r²SCAN run on Li3NiNCl (Imm2) finished: magnetic moment = 0.01 μB/atom
r²SCAN run on rhombohedral TlTaF₆ (No. 166) finished: magnetic moment = 0.00 μB/atom
GGA-PBE run on orthorhombic RbCuHfS₃ (No. 63) finished: magnetic moment = 0.00 μB/atom
r²SCAN run on Tc3Al2Si4 (C2) finished: magnetic moment = 0.00 μB/atom
r²SCAN run on orthorhombic Mg₄ScO₄N (No. 59) finished: magnetic moment = 0.00 μB/atom
rev-vdW-DF2 run on TiGePo (P4/nmm) finished: magnetic moment = 0.00 μB/atom
r2SCAN+rVV10 run on orthorhombic La₃Ir₂C₂I₂ (No. 71) finished: magnetic moment = 0.00 μB/atom
r²SCAN run on KY2PS2 (P-3m1) finished: magnetic moment = 0.00 μB/atom
r2SCAN+rVV10 run on ζ-Nb₄C₃ finished: magnetic moment = 0.00 μB/atom
vdW-DF3-opt2 run on tetragonal calcium monohydride (CaH) (No. 129) finished: magnetic moment = 0.00 μB/atom
r²SCAN run on orthorhombic Na₂CuO₂ (No. 71) (remark: the magnetic order is undecided) finished: magnetic moment = 0.20 μB/atom
r²SCAN run on tetragonal KCu₆Se₅ (No. 115) finished: magnetic moment = 0.00 μB/atom
r²SCAN run on cubic HoMg (No. 221) (remark: 4f moments left out) finished: magnetic moment = 0.00 μB/atom
GGA-PBE run on orthorhombic cadmium telluride (CdTe) (No. 63) finished: magnetic moment = 0.00 μB/atom
r²SCAN run on cubic LuPt₂Cd (No. 225) finished: magnetic moment = 0.00 μB/atom
HSE06 run on K4H2O (R-3m) finished: magnetic moment = 0.00 μB/atom